DFT results

Within r²SCAN, harmonic, at constant volume, tetraboron carbide (B₄C) in Cm, No. 8 is found to have a r2SCAN harmonic phonon heat capacity at 298 K of 51.0 J/(mol K). In the lab, B4C (R-3m) shows a heat capacity of 53.5 J/(mol K) (298 K).
Within r²SCAN+U, SrW₈O₂₄ in I4̄2m, No. 121 is found to have an E_hull of 17 meV/atom, a total DOS at the Fermi energy of 0.15 per eV per atom, a bare linear specific-heat coefficient γ_b of 11.9 mJ/(mol K²), a mass density of 7.19 g/cc and a density of states at the Fermi level with spin-orbit coupling of 0.14 per eV per atom.
Within r²SCAN, CsK₄Hg₃F₁₂ in Im3̄, No. 204 is found to have an E_hull of 75 meV/atom, an atomisation energy per atom of 3.00 eV/atom, a total DOS at the Fermi energy of 0.75 per eV per atom, a bare linear specific-heat coefficient γ_b of 35.4 mJ/(mol K²), a mass density of 4.68 g/cc and a formation energy with SOC of -2.200 eV/atom.
V2NiIn5 in P4/mbm (double counting: fixed, bands: pbesol, kelvin: 600) was studied in PBEsol+DMFT at 600 K with a fixed double counting, where its magnetic-ion character at the poorer band edge in DMFT, set to 0 if gapless or if a wide band determines the gap equals 0.00 % and its electronic heat capacity coefficient by DMFT equals 59.2 mJ/(mol K²).
Within PBEsol+DMFT, CrFe5Al4 in P4/mmm is found to have a coefficient of the T-linear term in the electronic heat capacity of 48.23 mJ/(mol K²).
Within r²SCAN, Y3Pd4Sn4 in Immm is found to have an E_hull of 28 meV/atom, an atomisation energy per atom of 4.67 eV/atom, a total DOS at the Fermi energy of 0.62 per eV per atom, a bare linear specific-heat coefficient γ_b of 16.1 mJ/(mol K²), a mass density of 8.15 g/cc and a formation energy with SOC of -0.871 eV/atom.
Ti₆InSi in P6̄m2, No. 187 was studied in r²SCAN, where its E_hull equals 69 meV/atom, its atomisation energy per atom equals 4.69 eV/atom, its total DOS at the Fermi energy equals 0.64 per eV per atom, its bare linear specific-heat coefficient γ_b equals 12.08 mJ/(mol K²) and its mass density equals 5.34 g/cc.
Within r²SCAN, Co5PdS8 in F-43m is found to have an E_hull of 27 meV/atom, an atomisation energy per atom of 4.16 eV/atom, a total DOS at the Fermi energy of 0.35 per eV per atom, a bare linear specific-heat coefficient γ_b of 11.5 mJ/(mol K²) and a mass density of 5.12 g/cc.
Within r²SCAN, FeIr₂ in Cmcm, No. 63 is found to have an E_hull of 96 meV/atom, an atomisation energy per atom of 6.35 eV/atom, a total DOS at the Fermi energy of 0.86 per eV per atom, a bare linear specific-heat coefficient γ_b of 6.06 mJ/(mol K²), a mass density of 17.95 g/cc and a formation energy with SOC of -0.055 eV/atom.
DyNiIn₂ in Cmcm, No. 63 was studied in PBEsol+DMFT, where its coefficient of the T-linear term in the electronic heat capacity equals 4.832 mJ/(mol K²).
Within r²SCAN, SrSbF5 in Pbcm is found to have a molar heat capacity at constant volume at 50 K of 42.0 J/(mol K), a molar heat capacity at constant volume at 100 K of 87.5 J/(mol K), a molar heat capacity at constant volume at 200 K of 135.1 J/(mol K), a molar heat capacity at constant volume at 298 K of 154.0 J/(mol K), a molar heat capacity at constant volume at 600 K of 168.7 J/(mol K) and a molar heat capacity at constant volume at 1000 K of 172.2 J/(mol K).
RbNF₆ in R3̄, No. 148 was studied in r²SCAN, where its molar heat capacity at constant volume at 50 K equals 53.6 J/(mol K), its molar heat capacity at constant volume at 100 K equals 81.6 J/(mol K), its molar heat capacity at constant volume at 200 K equals 130.4 J/(mol K), its molar heat capacity at constant volume at 298 K equals 157.6 J/(mol K), its molar heat capacity at constant volume at 600 K equals 186.4 J/(mol K) and its molar heat capacity at constant volume at 1000 K equals 194.4 J/(mol K).
Within r²SCAN+U, LaTi₃O₇ in P2₁/m, No. 11 is found to have a molar heat capacity at constant volume at 50 K of 26 J/(mol K), a molar heat capacity at constant volume at 100 K of 79 J/(mol K), a molar heat capacity at constant volume at 200 K of 165 J/(mol K), a molar heat capacity at constant volume at 298 K of 210 J/(mol K), a molar heat capacity at constant volume at 600 K of 255 J/(mol K) and a molar heat capacity at constant volume at 1000 K of 267 J/(mol K).
Within r²SCAN, SrMg₄Sn₃ in P4/mmm, No. 123 is found to have an E_hull of 3 meV/atom, an atomisation energy per atom of 2.71 eV/atom, a total DOS at the Fermi energy of 0.11 per eV per atom, a bare linear specific-heat coefficient γ_b of 2.16 mJ/(mol K²), a mass density of 4.12 g/cc and a formation energy with SOC of -0.413 eV/atom.
Within r²SCAN, Y₄RuZn₃ in P4/mmm, No. 123 is found to have an E_hull of 11 meV/atom, an atomisation energy per atom of 3.79 eV/atom, a total DOS at the Fermi energy of 0.73 per eV per atom, a bare linear specific-heat coefficient γ_b of 13.84 mJ/(mol K²) and a mass density of 6.19 g/cc.
Within r²SCAN+rVV10, Ca₂GeBr₆ in P3̄1m, No. 162 is found to have a phonon contribution to the entropy (T = 50 K) of 71.1 J/(mol K), a phonon contribution to the entropy (T = 100 K) of 171.0 J/(mol K), a phonon contribution to the entropy (T = 200 K) of 306.0 J/(mol K), a phonon contribution to the entropy (T = 298 K) of 391.5 J/(mol K), a phonon contribution to the entropy (T = 600 K) of 545.4 J/(mol K) and a phonon contribution to the entropy (T = 1000 K) of 659.7 J/(mol K).
RhIr₂ in P3̄m1, No. 164 was studied in r²SCAN, where its E_hull equals 10 meV/atom, its atomisation energy per atom equals 6.58 eV/atom, its total DOS at the Fermi energy equals 0.92 per eV per atom, its bare linear specific-heat coefficient γ_b equals 6.51 mJ/(mol K²), its mass density equals 19.21 g/cc and its formation energy with SOC equals -0.024 eV/atom.
Zn15RhO16 in Cm was studied in harmonic phonons (r²SCAN, with PBEsol+U's Born charges), where its r2SCAN ratio of the top to the bottom of the first phonon gap (1 if gapless) equals 1.38, its DFT-r2SCAN zero point energy equals 58.1 meV/atom, its r2SCAN vibrational entropy at 298 K equals 730 J/(mol K) and its r2SCAN harmonic phonon heat capacity at 298 K equals 640 J/(mol K).
SrAg2Zn2 in P4/nmm was studied in r²SCAN, where its E_hull equals 41 meV/atom, its atomisation energy per atom equals 2.30 eV/atom, its total DOS at the Fermi energy equals 0.47 per eV per atom, its bare linear specific-heat coefficient γ_b equals 5.50 mJ/(mol K²) and its mass density equals 6.64 g/cc.
CsCoF₃ in C2/m, No. 12 was studied in r²SCAN+U, where its molar heat capacity at constant volume at 50 K equals 33.0 J/(mol K), its molar heat capacity at constant volume at 100 K equals 67.5 J/(mol K), its molar heat capacity at constant volume at 200 K equals 101.0 J/(mol K), its molar heat capacity at constant volume at 298 K equals 112.5 J/(mol K), its molar heat capacity at constant volume at 600 K equals 121.5 J/(mol K) and its molar heat capacity at constant volume at 1000 K equals 123.5 J/(mol K).
BaPd₂P₂ in I4/mmm, No. 139 (element: Pd) was studied in r²SCAN, harmonic, where its r2SCAN ratio of the top to the bottom of the first phonon gap (1 if gapless) equals 1.05, its DFT-r2SCAN zero point energy equals 25.9 meV/atom, its r2SCAN vibrational entropy at 298 K equals 204.5 J/(mol K), its Pd phonon band center from r2SCAN equals 67 cm⁻¹, its Pd-sublattice mean force constant at the r2SCAN level equals 35 N/m and its square root of the one-axis MSD of palladium atoms at 0 K calculated with the r²SCAN functional equals 0.0542 Å.
Within r²SCAN, Ca₂MgCu in Cmcm, No. 63 is found to have an E_hull of 73 meV/atom, an atomisation energy per atom of 2.48 eV/atom, a total DOS at the Fermi energy of 0.72 per eV per atom, a bare linear specific-heat coefficient γ_b of 6.76 mJ/(mol K²) and a mass density of 2.58 g/cc.
Within PBEsol+DMFT, CaLaRu2Sn2 in P4mm (+1.5% biaxial strain in the (001) plane) is found to have a coefficient of the T-linear term in the electronic heat capacity of 9.102 mJ/(mol K²).
Ti₂InAl in P4/mmm, No. 123 (-1.6% biaxial strain parallel to (100)) was studied in PBEsol+DMFT, where its coefficient of the T-linear term in the electronic heat capacity equals 11.424 mJ/(mol K²).